{"compound": "LuBrI2", "space_group": "P21/m", "system": "+1.5% biaxial strain in the (010) plane", "method": "r2SCAN+D3(BJ)", "lowest ω_opt(Γ) (< 0 if imaginary) [cm-1]": 26.89}
{"compound": "InSc₃S₆", "space_group": "R3, #146", "system": "indium antisite on the scandium site, Wyckoff position 3a at (0, 0, 0), chemical potentials most favourable to the defect", "method": "r2SCAN with HSE06 band edges", "remark": "further charges may be stable", "formation energy with the Fermi level at midgap [eV]": -0.06}
{"compound": "ZnBaOSe", "space_group": "Cmcm, #63", "method": "r²SCAN", "B/G ratio": 1.67, "longitudinal elastic wave velocity (vl) [km s⁻¹]": 4.23, "shear sound velocity [km s⁻¹]": 2.44, "Debye-averaged speed of sound [km s⁻¹]": 2.71, "Debye temperature [K]": 293, "κph,min [W m⁻¹ K⁻¹]": 0.67}
{"compound": "Cu₅Co₁₃Y₆", "space_group": "R3̄m, #166", "system": "u: 5.9, double counting: fixed, bands: r2scan, kelvin: 600", "method": "r2SCAN+DMFT at 600 K with U = 5.9 eV and a fixed double counting, paramagnetic", "DMFT gap in the paramagnetic phase [eV]": 0.0, "largest PM-state long-lived site magnetic moment along one axis calculated with DMFT [μB]": 0.53, "maximum instantaneous local moment along a single axis (DMFT) [μB]": 1.47}
{"compound": "SnRuVTi", "space_group": "F4̄3m, #216", "method": "r²SCAN", "enthalpy of formation [eV per atom]": -0.49}
{"compound": "PrAlO₃(101̄1) on top of TaBO₄(110)", "method": "r2SCAN+rVV10", "work of separation (WoS) [J/m²]": 1.71, "shortest distance across the interface [Å]": 1.87, "potential step due to the interface dipole [eV]": -2.57}
{"compound": "Ba2Pt3ZnSi4", "space_group": "P-4m2", "method": "r²SCAN", "magnitude of e²qQ/h at the Zn site [MHz]": 4.53, "highest Zn NQR frequency [MHz]": 1.36}
{"compound": "IrSc₃", "space_group": "Pnma, #62", "method": "r²SCAN", "unscreened plasma frequency [eV]": 1.77, "root mean square (RMS) electron velocity on the Fermi surface [×10⁵ m/s]": 2.15, "product of resistivity and mean free path [×10⁻¹⁶ Ω m²]": 36.6, "ωp,min [eV]": 1.65, "largest principal plasma frequency [eV]": 1.91, "resistivity × MFP along the best axis [×10⁻¹⁶ Ω m²]": 31.7}
{"compound": "Ni₇Hf₂", "space_group": "C2/m, #12", "method": "r²SCAN", "reflectance at a wavelength of 450 nm [%]": 52, "reflectance at a wavelength of 550 nm [%]": 59, "reflectance at a wavelength of 633 nm [%]": 63, "reflectance at a wavelength of 650 nm [%]": 63}
{"compound": "W₄As₂Se₁₁", "space_group": "P3, #143", "method": "r2SCAN+rVV10 with the gap of HSE06, with independent particles", "highest principal refractive index n_max (1550 nm)": 3.33}
{"compound": "Ta4Fe3", "space_group": "P6/mmm", "method": "r²SCAN", "interband part of Im ε(ω) at a photon energy of 0.5 eV": 69, "interband part of Im ε(ω) at a photon energy of 0.75 eV": 66, "interband part of Im ε(ω) at a photon energy of 1 eV": 51, "interband part of Im ε(ω) at a photon energy of 1.25 eV": 39, "interband part of Im ε(ω) at a photon energy of 1.5 eV": 33, "interband part of Im ε(ω) at a photon energy of 2 eV": 29}
{"compound": "AmPuO₃", "space_group": "Pnma, #62", "method": "r²SCAN", "calculated Eg (direct) [eV]": 0.18, "calculated band gap with SOC [eV]": 0.00}
{"compound": "ZnSiSb2", "space_group": "I-42d", "system": "Si vacancy", "method": "r2SCAN+rVV10 with HSE06 band edges", "remark": "further charges may be stable", "no-phonon line energy for electron trapping by the defect in charge state -2 [eV]": 0.64, "Franck-Condon shift dFC for capture of an electron by a center of charge -2 [eV]": 0.14, "mean energy of the phonons coupled to electron capture by a center of charge -2 [meV]": 20, "HR factor S, lower limit (e⁻ capture, charge state -2)": 7.0, "classical ΔEb for nonradiative electron capture at charge -2 [eV]": 0.46, "free-to-bound emission peak (radiative electron capture, initial q = -2) [eV]": 0.50}
{"compound": "ZnSe(110) on top of tetragonal BaTiO₃(100), coincidence cell 4", "method": "r2SCAN+rVV10", "work of separation (WoS) [J/m²]": 0.535, "shortest distance across the interface [Å]": 2.01, "potential step due to the interface dipole [eV]": 0.225}
{"compound": "Ba2SrWO6", "space_group": "R-3", "system": "(01-12) surface, ending in 2 O over SrW, from the bulk band edges", "method": "HSE", "VBM depth below vacuum [eV]": 6.27}
{"compound": "Mn₄Ti₅Hf", "space_group": "P4/mmm, #123", "method": "r²SCAN", "magnetization [T]": 0.23, "spin polarisation at the Fermi level [%]": -47}